| Crystal | Symmetry | System | Theory | Result |
|---|---|---|---|---|
| Th2Ge(110) | I4/mcm, #140 | - | r2SCAN | surface energy σ 1.45 J m⁻² |
| NpSeF | P-6m2, #187 | - | r2SCAN | DOS effective mass md* of the conduction band 0.39 m_0; CB effective density of states at 300 K 6.1e+18 cm^-3; gap to the next-higher conduction band in the same spin channel 0.63 eV; hole effective mass 2.1 m_0; DOS effective mass m*_DOS (holes) 5.8 m_0; effective density of states for holes at T = 300 K 3.5e+20 cm^-3 |
| C13H18BF4NO2 | P2_1, #4 | - | HSE06 | calculated bandgap 5.37 eV |
| BiAsSe | C2/m, #12 | at 0.5 GPa | rVV10 | min. optical phonon freq. at Γ (imag. as negative) -29.86 cm-1 |
| MgPd9Sb2 | P4/mmm, #123 | 121Sb Mössbauer spectrum | r2SCAN | Sb Mössbauer shift δ (w.r.t. InSb) 0.39 mm/s; Sb quadrupole coupling constant -0.22 mm/s; zz component of the Sb electric-field-gradient tensor in its principal axis system 0.50 ×10²¹ V/m²; (Vxx − Vyy)/Vzz at the Sb site 0.00 |
| MnNi4Pt | Cmmm | - | r2SCAN | ρλ figure of merit along the worst transport axis 11.3 ×10⁻¹⁶ Ω m²; transport spin polarization Pt 69 % |
| Cs3TlSe3 | C2/m, #12 | - | r2SCAN+rVV10 | distance to the convex hull 6 meV/atom; atomisation energy per atom 2.95 eV atom⁻¹; crystallographic density Dx 4.81 g/cm3; ΔEf with SOC -1.119 eV atom⁻¹ |
| Ge4Se3S | Pmn21 | - | r2SCAN | distance to the convex hull 94 meV/atom; atomisation energy per atom 3.42 eV atom⁻¹; crystallographic density Dx 5.03 g/cm3 |